DFT results

Task: estimate the r2SCAN result for Rb2CaCl2I2 in I4/mmm ((001) biaxial strain, ε = -1%).
Answer: ε(0) 7

Task: estimate the r2SCAN+rVV10 result for spinel Yb2MgSe4.
Answer: principal component of the electric field gradient at the magnesium site -0.01 ×10²¹ V/m², principal component of the electric field gradient at the selenium site 2.15 ×10²¹ V/m² and ηQ(Se) 0.30

Task: estimate the r2SCAN result for Ti6Nb5Pd in Immm (remark: The state that began with all its spins parallel has lost its moments, and lies 1.5 meV per spin above this order in r2SCAN, which is far less than parallel spins do in the model. So its spins don't follow the model, and none of these values can be relied on).
Answer: asymptotic Curie temperature -28 K, magnon band width 117 meV and maximum magnon velocity v_max 24 km s⁻¹

Task: estimate the r2SCAN result for Hf6MnTe2 in P-62m.
Answer: formation energy per atom -0.4 eV per atom

Task: estimate the HSE06 result for Li13Mn4(PO4)3P4 in I-42m.
Answer: computed Eg^dir 2.22 eV, crystal density 2.72 g/cm^3 and formation energy ΔEcp relative to the most competing phases 43 meV atom⁻¹

Task: estimate the r2SCAN result for Mo7S8 in P-1.
Answer: crystal density 5.72 g/cm^3, formation energy ΔEcp relative to the most competing phases 62 meV atom⁻¹ and crystal binding energy relative to isolated atoms 4.92 eV per atom

Task: estimate the PBEsol result for the (001) surface of TaVSi in Pnma (3.9 Å film).
Answer: surface energy γ 3.0 J/m^2

Q: What does r2SCAN give for Zr5Al3C in P63/mcm?
A: The shear modulus is 68 GPa and the Young's modulus E is 168 GPa.